First-principles data

## AlRb<sub>6</sub>Sb<sub>3</sub> (P2<sub>1</sub>/m, No. 11), at 300 K
r²SCAN+rVV10 results
cubic anharmonic force as a percentage of the harmonic force at classical thermal displacements: 25
four-phonon scattering as a percentage of all scattering of heat-carrying phonons: 17
percentage of lattice thermal conductivity from wave-like tunnelling: 35

## BiAsSe (Pnma, No. 62), at 300 K
r²SCAN+rVV10 results
cubic anharmonic force as a percentage of the harmonic force at classical thermal displacements: 18
four-phonon scattering as a percentage of all scattering of heat-carrying phonons: 12
percentage of lattice thermal conductivity from wave-like tunnelling: 3

## cadmium manganite (CdMn<sub>2</sub>O<sub>4</sub>) (I4<sub>1</sub>/amd, No. 141), at 600 K
r²SCAN+U results
cubic anharmonic force as a percentage of the harmonic force at classical thermal displacements: 24
four-phonon scattering as a percentage of all scattering of heat-carrying phonons: 12
percentage of lattice thermal conductivity from wave-like tunnelling: 15

## NaSr2AlP3 (C2/m), at 300 K
r2SCAN results
cubic anharmonic force as a percentage of the harmonic force at classical thermal displacements: 19
four-phonon scattering as a percentage of all scattering of heat-carrying phonons: 11
percentage of lattice thermal conductivity from wave-like tunnelling: 24